crystal; space group; functional; result
hexagonal InNTi2; P63/mmc; r²SCAN; "photon-energy span of the hyperbolic band 0.00 eV; CIE 1976 a,b chroma 5; L* value 79; a* -4; CIELAB b* 4; plasma energy (minimum over polarisation directions) 3.36 eV"
tetragonal HgMg2; I4/mmm; r²SCAN; "photon-energy span of the hyperbolic band 0.11 eV; CIE 1976 a,b chroma 1; L* value 93; a* 0.00; CIELAB b* -1; plasma energy (minimum over polarisation directions) 3.38 eV"
rock-salt tin(II) telluride; -; r2SCAN+rVV10; "photon-energy span of the hyperbolic band 0.00 eV; CIE 1976 a,b chroma 7; L* value 88.6; a* 7; CIELAB b* 0.0; solar-weighted absorptance of a planar surface 30 %"
NiCuAl; P4mm; r²SCAN; "photon-energy span of the hyperbolic band 0.00 eV; CIE 1976 a,b chroma 12; L* value 79.3; a* 3; CIELAB b* 11; plasma energy (minimum over polarisation directions) 6.07 eV"
monoclinic C4HfTi5; C2/m; r²SCAN; "photon-energy span of the hyperbolic band 0.00 eV; CIE 1976 a,b chroma 2; L* value 72; a* -1; CIELAB b* 2; plasma energy (minimum over polarisation directions) 1.77 eV"
orthorhombic GeS2Sc4; Cmcm; r²SCAN; "photon-energy span of the hyperbolic band 0.00 eV; CIE 1976 a,b chroma 2; L* value 69.1; a* -1; CIELAB b* -1; plasma energy (minimum over polarisation directions) 1.98 eV"
tetragonal Mo2Ti3; I4/mmm; r2SCAN+rVV10; "photon-energy span of the hyperbolic band 0.00 eV; CIE 1976 a,b chroma 4; L* value 80; a* 1; CIELAB b* 4; plasma energy (minimum over polarisation directions) 4.66 eV"
orthorhombic GaGeTi; Cmcm; r2SCAN+rVV10; "photon-energy span of the hyperbolic band 0.00 eV; CIE 1976 a,b chroma 3; L* value 78; a* -3; CIELAB b* 2; plasma energy (minimum over polarisation directions) 3.96 eV"
orthorhombic AgAu2K2; Imm2; r2SCAN+rVV10; "photon-energy span of the hyperbolic band 1.22 eV; CIE 1976 a,b chroma 2; L* value 75; a* -2; CIELAB b* 0.0; plasma energy (minimum over polarisation directions) 2.72 eV"
monoclinic BiSc6Se5; C2/m; r²SCAN; "photon-energy span of the hyperbolic band 0.00 eV; CIE 1976 a,b chroma 10; L* value 56.5; a* 1; CIELAB b* -10; plasma energy (minimum over polarisation directions) 2.79 eV"
tetragonal Ca4Pb3Tl; P4/mmm; r²SCAN; "photon-energy span of the hyperbolic band 0.00 eV; CIE 1976 a,b chroma 28; L* value 85; a* 0.00; CIELAB b* 28; plasma energy (minimum over polarisation directions) 6.03 eV"
tetragonal AsNi15Zn4; P4/mmm; r²SCAN; "photon-energy span of the hyperbolic band 0.00 eV; CIE 1976 a,b chroma 6; L* value 86; a* -2; CIELAB b* 6; plasma energy (minimum over polarisation directions) 2.88 eV"